1. monoclinic BaTh2N3 (C2/m): DFT-r2SCAN E$_{surf}$ for the lowest-energy termination of the most easily formed face 0.69 J m-2, work function of the most stable termination of the lowest-energy surface 2.47 eV